Simulation summary

| formula | symmetry | case | experimental value | functional | remark | result |
|---|---|---|---|---|---|---|
| GeNb3Si2Zr3 | P-62m | - | - | PBEsol+DMFT | - | Sommerfeld parameter γ 16.038 mJ/(mol K²) |
| NiPd6Ta2 | Fmmm | - | - | r²SCAN | - | hull distance 98 meV per atom; E_coh 5.36 eV atom⁻¹; Fermi-level density of states 0.73 per eV per atom; band-structure Sommerfeld coefficient γ_band 15.57 mJ/(mol K²); ρ_calc 12.98 g/cm³; formation energy per atom including spin-orbit coupling -0.341 eV atom⁻¹ |
| TaCoGe | P4/nmm | -0.75% uniaxial strain along [001] | - | PBEsol+DMFT | - | Sommerfeld parameter γ 3.360 mJ/(mol K²) |
| LaMgPdSn2 | I-4m2 | - | - | r²SCAN | - | hull distance 23 meV per atom; E_coh 3.98 eV atom⁻¹; Fermi-level density of states 0.26 per eV per atom; band-structure Sommerfeld coefficient γ_band 3.10 mJ/(mol K²); ρ_calc 6.98 g/cm³; formation energy per atom including spin-orbit coupling -0.724 eV atom⁻¹ |
| Pt4Sc7Y3 | C2/m | - | - | r²SCAN | - | hull distance 75 meV per atom; E_coh 5.35 eV atom⁻¹; Fermi-level density of states 1.14 per eV per atom; band-structure Sommerfeld coefficient γ_band 37.5 mJ/(mol K²); ρ_calc 7.14 g/cm³; formation energy per atom including spin-orbit coupling -0.832 eV atom⁻¹ |
| Au5Mg3 | P4/mmm | - | - | r²SCAN | - | hull distance 3 meV per atom; E_coh 3.29 eV atom⁻¹; Fermi-level density of states 0.28 per eV per atom; band-structure Sommerfeld coefficient γ_band 5.28 mJ/(mol K²); ρ_calc 12.54 g/cm³; formation energy per atom including spin-orbit coupling -0.511 eV atom⁻¹ |
| triclinic O3W | - | - | O3W (P21/c): heat capacity = 73.8 J/(mol K) (298 K) | r²SCAN | - | constant-volume heat capacity at 50 K 11.2 J/(mol K); constant-volume heat capacity at 100 K 30.4 J/(mol K); constant-volume heat capacity at 200 K 58.0 J/(mol K); constant-volume heat capacity at 298 K 72.4 J/(mol K); constant-volume heat capacity at 600 K 90.0 J/(mol K); constant-volume heat capacity at 1000 K 96.0 J/(mol K) |
| MoSi | P213 | - | - | r²SCAN, harmonic, at constant volume | - | harmonic heat capacity C_V at 298 K (r2SCAN) 43.8 J/(mol K) |
| Sr6CrRu2O12 | C2/m | - | - | r²SCAN+U | - | hull distance 6 meV per atom; Fermi-level density of states 0.34 per eV per atom; band-structure Sommerfeld coefficient γ_band 16.8 mJ/(mol K²); ρ_calc 5.67 g/cm³ |
| Ti2AlSi | P4/mmm | - | - | PBEsol+DMFT | - | Sommerfeld parameter γ 7.548 mJ/(mol K²) |
| CaMoO4 | I41/amd | - | CaMoO4 (I41/a): Grüneisen parameter = 0.884 (293 K, Hill average from single-crystal elastic constants), heat capacity = 114.3 J/(mol K) (single crystal, 298 K), standard entropy = 122.6 J/(mol K) (single crystal, 298 K); CaMoO4 (scheelite, I41/a): linear thermal expansion coefficient = 15.9 10⁻⁶/K (polycrystal, 298 to 1123 K, dilatometry) | PET-OMAD-S (machine-learned potential) | - | linear CTE α_avg (300 K) 8.946 ×10⁻⁶ K⁻¹; Grüneisen constant γ at 300 K 0.934; heat capacity C_p at 300 K 115.86 J/(mol K); S(298.15 K) 136.98 J/(mol K) |
| Mg14SiSn | P-6m2 | - | - | r²SCAN | - | hull distance 95 meV per atom; E_coh 1.98 eV atom⁻¹; Fermi-level density of states 0.41 per eV per atom; band-structure Sommerfeld coefficient γ_band 15.5 mJ/(mol K²); ρ_calc 2.32 g/cm³; formation energy per atom including spin-orbit coupling 0.008 eV atom⁻¹ |
| CoNi7Si8 | P-1 | - | - | r²SCAN, harmonic, at constant volume | - | harmonic heat capacity C_V at 298 K (r2SCAN) 344 J/(mol K) |
| CaGe2La | Amm2 | - | - | r²SCAN | - | hull distance 44 meV per atom; E_coh 4.27 eV atom⁻¹; Fermi-level density of states 0.65 per eV per atom; band-structure Sommerfeld coefficient γ_band 6.16 mJ/(mol K²); ρ_calc 5.21 g/cm³ |
| Eu5HSn3 | I4/mcm | - | - | r²SCAN | - | hull distance 0.0 meV per atom; E_coh 3.34 eV atom⁻¹; Fermi-level density of states 1.14 per eV per atom; band-structure Sommerfeld coefficient γ_band 24.21 mJ/(mol K²); ρ_calc 6.90 g/cm³; formation energy per atom including spin-orbit coupling -0.793 eV atom⁻¹ |
| FeB-type LaSi | Pnma | - | - | r²SCAN | - | 50 K vibrational entropy 7.4 J/(mol K); 100 K vibrational entropy 23.6 J/(mol K); 200 K vibrational entropy 50.2 J/(mol K); 298 K vibrational entropy 68.4 J/(mol K); 600 K vibrational entropy 102.0 J/(mol K); 1000 K vibrational entropy 127.2 J/(mol K) |
| Ca2NpTe6Tl3 | C2/m | - | - | r²SCAN+rVV10 | - | hull distance 74 meV per atom; E_coh 3.63 eV atom⁻¹; Fermi-level density of states 0.20 per eV per atom; band-structure Sommerfeld coefficient γ_band 5.6 mJ/(mol K²); ρ_calc 6.84 g/cm³; formation energy per atom including spin-orbit coupling -0.985 eV atom⁻¹ |
| CuP2S6 | C2/c | - | - | r²SCAN | - | hull distance 89 meV per atom; E_coh 3.32 eV atom⁻¹; Fermi-level density of states 0.46 per eV per atom; band-structure Sommerfeld coefficient γ_band 9.81 mJ/(mol K²); ρ_calc 2.75 g/cm³ |
| CuAu-type InMg | - | - | - | r²SCAN | - | 50 K vibrational entropy 12.6 J/(mol K); 100 K vibrational entropy 33.4 J/(mol K); 200 K vibrational entropy 62.8 J/(mol K); 298 K vibrational entropy 81.6 J/(mol K); 600 K vibrational entropy 115.8 J/(mol K); 1000 K vibrational entropy 141.2 J/(mol K) |
| NiPt | C2/m | - | Pt0.5Ni0.5 (alloy, disordered fcc, Fm-3m): Sommerfeld coefficient = 12.81 mJ/(mol K²) (polycrystal, disordered, low-temperature specific heat) | PBEsol+DMFT | - | Sommerfeld parameter γ 16.676 mJ/(mol K²) |
| PdNi2 | Fmmm | - | - | PBEsol+DMFT | - | Sommerfeld parameter γ 73.65 mJ/(mol K²) |
| CuTiS2 | R3m | - | - | r²SCAN | - | hull distance 86 meV per atom; E_coh 4.73 eV atom⁻¹; Fermi-level density of states 0.27 per eV per atom; band-structure Sommerfeld coefficient γ_band 2.52 mJ/(mol K²); ρ_calc 4.47 g/cm³ |
| CoPdZnZr | F-43m | - | - | r²SCAN | - | hull distance 38 meV per atom; E_coh 4.44 eV atom⁻¹; Fermi-level density of states 0.37 per eV per atom; band-structure Sommerfeld coefficient γ_band 3.52 mJ/(mol K²); ρ_calc 8.75 g/cm³ |
| Ca7Sb3N2 | I4/mmm | - | - | r²SCAN+rVV10 | - | hull distance 29 meV per atom; E_coh 4.05 eV atom⁻¹; Fermi-level density of states 0.27 per eV per atom; band-structure Sommerfeld coefficient γ_band 7.8 mJ/(mol K²); ρ_calc 3.81 g/cm³; formation energy per atom including spin-orbit coupling -1.264 eV atom⁻¹ |
| CoIrO6Sr | P312 | - | - | r²SCAN+U | - | hull distance 26 meV per atom; Fermi-level density of states 0.25 per eV per atom; band-structure Sommerfeld coefficient γ_band 5.22 mJ/(mol K²); ρ_calc 6.14 g/cm³; formation energy per atom including spin-orbit coupling -1.477 eV atom⁻¹ |
| Ga4MnS8Zn | C2 | - | - | r²SCAN | - | 50 K vibrational entropy 39 J/(mol K); 100 K vibrational entropy 123 J/(mol K); 200 K vibrational entropy 279 J/(mol K); 298 K vibrational entropy 396 J/(mol K); 600 K vibrational entropy 626 J/(mol K); 1000 K vibrational entropy 801 J/(mol K) |
| BaV2F12 | C2 | - | - | r²SCAN+rVV10 | - | constant-volume heat capacity at 50 K 81 J/(mol K); constant-volume heat capacity at 100 K 158 J/(mol K); constant-volume heat capacity at 200 K 250 J/(mol K); constant-volume heat capacity at 298 K 298 J/(mol K); constant-volume heat capacity at 600 K 350 J/(mol K); constant-volume heat capacity at 1000 K 364 J/(mol K) |
| Co6Pd | I4/mmm | (100) surface, 5.1 Å film | - | PBEsol+DMFT | - | Sommerfeld parameter γ 294.84 mJ/(mol K²) |
| LaAu4Al8Ge | I4/mmm | - | - | r²SCAN | - | hull distance 0.0 meV per atom; E_coh 4.18 eV atom⁻¹; Fermi-level density of states 0.24 per eV per atom; band-structure Sommerfeld coefficient γ_band 8.0 mJ/(mol K²); ρ_calc 7.63 g/cm³; formation energy per atom including spin-orbit coupling -0.634 eV atom⁻¹ |
| melt-quenched amorphous Se0.66Ge0.23Sb0.11 | - | - | - | r²SCAN+rVV10 | a learned potential made the glass | S_vib at T = 300 K 4.96 k_B per atom; ZPVE 27.0 meV per atom |
| B3Mo3Ni | Cmcm | - | - | r²SCAN | - | hull distance 0.0 meV per atom; E_coh 6.24 eV atom⁻¹; Fermi-level density of states 0.35 per eV per atom; band-structure Sommerfeld coefficient γ_band 5.74 mJ/(mol K²); ρ_calc 8.78 g/cm³ |
| Ca2MgZn | P4/mmm | - | - | r²SCAN | - | hull distance 21 meV per atom; E_coh 1.99 eV atom⁻¹; Fermi-level density of states 0.66 per eV per atom; band-structure Sommerfeld coefficient γ_band 6.24 mJ/(mol K²); ρ_calc 2.54 g/cm³ |